Calculated properties

BaHfBi2 in R-3m, +1% biaxial strain in the (0001) plane
functional: PET-OMat-S (machine-learned potential)
lowest optical phonon at the zone centre (negative if imaginary): 69.89 cm⁻¹

Cu$_2$ZnPbS$_2$Se$_2$ in Fmm2
functional: optB88-vdW
lowest optical phonon at the zone centre (negative if imaginary): 56.58 cm⁻¹

LiMgH$_3$ in R3c
functional: PBEsol
lowest optical phonon at the zone centre (negative if imaginary): 199.3 cm⁻¹
mean electronic relative permittivity: 4.183
long-wavelength refractive index (mean over directions): 2.045
birefringence (extraordinary less ordinary index): 0.013

Co$_2$RhNi$_3$Mg$_6$ in Immm, +2% (001) biaxial strain, out-of-plane dimension fixed
functional: PBEsol
lowest optical phonon at the zone centre (negative if imaginary): 63.27 cm⁻¹

CaZnSi in Imma
functional: PET-OMAD-S (machine-learned potential)
lowest optical phonon at the zone centre (negative if imaginary): -65.55 cm⁻¹

AgIn$_2$AsS$_2$ in I-4m2, at p = 4 GPa
functional: PBEsol+D3
lowest optical phonon at the zone centre (negative if imaginary): 21.47 cm⁻¹

MnPt6Zn in P4/mmm
functional: SevenNet-0 (machine-learned potential)
lowest optical phonon at the zone centre (negative if imaginary): 55.59 cm⁻¹

Ni2Au in I4/mmm
functional: EAM (force field)
lowest optical phonon at the zone centre (negative if imaginary): 127.0 cm⁻¹

Sc$_2$TiN$_3$ in I4/mmm
functional: SevenNet-l3i5 (machine-learned potential)
lowest optical phonon at the zone centre (negative if imaginary): 195.2 cm⁻¹

TiPd$_2$ in I4/mmm, +3% strain along the [100] axis, no transverse cell relaxation
functional: vdW-DF2
lowest optical phonon at the zone centre (negative if imaginary): 103.0 cm⁻¹

YPd in Cmcm
functional: r2SCAN
lowest optical phonon at the zone centre (negative if imaginary): 91.79 cm⁻¹

ZnNiH$_3$ in Pm-3m
functional: HSE06
lowest optical phonon at the zone centre (negative if imaginary): -81.31 cm⁻¹

Ti$_4$AlSiN$_2$ in P-6m2
functional: PBEsol
lowest optical phonon at the zone centre (negative if imaginary): 114.2 cm⁻¹
resistivity from phonons at 300 K (in the basal plane): 16.78 μΩ cm
resistivity from phonons at 300 K (along c): 46.61 μΩ cm
electron-phonon coupling constant λ: 0.315
electrons' mean free path at 300 K: 6.673 nm

HgZnTe$_2$ in P-4m2, -3% (001) biaxial strain
functional: PBEsol
lowest optical phonon at the zone centre (negative if imaginary): 25.14 cm⁻¹
mean lattice thermal conductivity at 300 K: 1.998 W/(m K)
lattice thermal conductivity across the c axis at 300 K: 2.125 W/(m K)
lattice thermal conductivity along the c axis at 300 K: 1.742 W/(m K)
mean lattice thermal conductivity at 300 K with a single isotope of each element: 2.013 W/(m K)

C$_{12}$O$_{12}$Ru$_4$S$_4$ in I-43m, at p = 1.5 GPa
functional: r²SCAN+rVV10
lowest optical phonon at the zone centre (negative if imaginary): 79.04 cm⁻¹

titanium monoselenide in P6$_3$/mmc, uniaxial strain ε = +1% along [0001]
functional: PET-OMAD-S (machine-learned potential)
lowest optical phonon at the zone centre (negative if imaginary): 174.8 cm⁻¹

FrCsAt$_2$ in P4/mmm, +1.6% (001) biaxial strain
functional: r2SCAN
lowest optical phonon at the zone centre (negative if imaginary): 27.19 cm⁻¹
mean electronic relative permittivity: 3.393
long-wavelength refractive index (mean over directions): 1.842
birefringence (extraordinary less ordinary index): -0.001

TiV$_3$ in Fm-3m
functional: PBEsol
lowest optical phonon at the zone centre (negative if imaginary): 99.42 cm⁻¹

AuGeTe$_4$ in C2/m, +2.4% (010) biaxial strain
functional: MACE-MPA-0 (machine-learned potential)
lowest optical phonon at the zone centre (negative if imaginary): 41.54 cm⁻¹

Ga$_2$AlB$_3$N$_2$Sb$_4$ in Cm
functional: PBEsol
lowest optical phonon at the zone centre (negative if imaginary): 42.26 cm⁻¹

platinum monogermanide in P2$_1$3
functional: SevenNet-0 (machine-learned potential)
lowest optical phonon at the zone centre (negative if imaginary): -25.96 cm⁻¹

HfZr$_3$Pd$_8$ in Immm
functional: PET-OMAD-S (machine-learned potential)
lowest optical phonon at the zone centre (negative if imaginary): -30.56 cm⁻¹

Ag$_2$Al$_5$ in C2/m
functional: PBEsol
lowest optical phonon at the zone centre (negative if imaginary): 44.52 cm⁻¹

Au$_2$Al$_3$ in P-3m1
functional: PBEsol
lowest optical phonon at the zone centre (negative if imaginary): 40.49 cm⁻¹

K$_2$Ca$_2$SbBi in P4mm
functional: r2SCAN
lowest optical phonon at the zone centre (negative if imaginary): 51.78 cm⁻¹
mean electronic relative permittivity: 5.795
long-wavelength refractive index (mean over directions): 2.407

Cs$_2$ZnClI$_3$ in Immm
functional: PET-OMat-S (machine-learned potential)
lowest optical phonon at the zone centre (negative if imaginary): -131.6 cm⁻¹

La$_2$Cu$_2$In in Immm
functional: r2SCAN
lowest optical phonon at the zone centre (negative if imaginary): 78.96 cm⁻¹

RbCa$_3$ZnPAs$_2$ in Pmm2
functional: PBEsol
lowest optical phonon at the zone centre (negative if imaginary): -59.12 cm⁻¹

Rb2KTlBr4 in P2/m
functional: r2SCAN
lowest optical phonon at the zone centre (negative if imaginary): 29.17 cm⁻¹

Zr$_2$SiAsTe$_2$ in P-4m2, +2.25% (001) biaxial strain, out-of-plane dimension fixed
functional: rVV10
lowest optical phonon at the zone centre (negative if imaginary): 60.35 cm⁻¹

In$_3$GaSbAs$_3$ in Amm2, +3.6% (100) biaxial strain
functional: r2SCAN
lowest optical phonon at the zone centre (negative if imaginary): 46.54 cm⁻¹

WPtCd in P4/nmm
functional: MACE-MPA-0 (machine-learned potential)
lowest optical phonon at the zone centre (negative if imaginary): 12.11 cm⁻¹